With r²SCAN, we obtain for Pt₃InO₆ in Cmmm a calculated SOC-corrected band gap of 0.00 eV.